Zr2Co2Ag [P4/mbm]
functional: GGA-PBEsol
bulk modulus: 154 GPa

MgZrRhIr [F-43m]
functional: r²SCAN
states at the Fermi level: 0.17 per eV per atom

Cu3N [Pm-3m], Zn on Cu's site, in equilibrium with the phases into which the crystal would decompose
functional: r²SCAN with HSE06 band edges
formation energy with Fermi level at valence band top (charge +1): -0.10 eV
formation energy with Fermi level at valence band top (charge 0): 0.75 eV
formation energy with Fermi level at valence band top (charge -1): 1.99 eV

LaMgCuAg [F-43m]
functional: r²SCAN
volume: 22.1 Å³ per atom

Ag2InGaTe2Se2 [C2]
functional: r²SCAN+rVV10
band centre from the valence band top (filled shells, Ga 4s): -7.33 eV
electrons per atom (filled shells, Ga 4p): 1.8
electrons per atom (filled shells, Te 5s): 1.7
band centre from the valence band top (filled shells, Te 5s): -11.16 eV
electrons per atom (filled shells, Te 5p): 4.4
band centre from the valence band top (filled shells, Te 5p): -2.52 eV

BaRuIrGe2 [I-4m2]
functional: r²SCAN
resistivity rise at 300 K: 0.36 % per K
resistivity at 77 K: 4.3 μΩ cm
resistivity of 8nm wire along best of three axes at 300 K: 25 μΩ cm
current weighted mean free path at 300 K: 9.4 nm
Drude lifetime at 300 K: 16 fs
electronic thermal conductivity by Wiedemann Franz at 300 K: 30 W/(m K)

Zr12PS19Te4, ultrathin sheet
functional: optPBE-vdW
work function: 6.25 eV

rutile SnO2 [P4_2/mnm], Al-on-Sn substitution next to an Al-on-Sn substitution
functional: HSE
binding energy (positive if they attract) (Fermi level at the valence band's top): 0.07 eV
binding energy (positive if they attract) (Fermi level at mid-gap): -0.30 eV
binding energy (positive if they attract) (Fermi level at the conduction band's bottom): -0.44 eV
binding energy (positive if they attract) (between neutral defects): 0.26 eV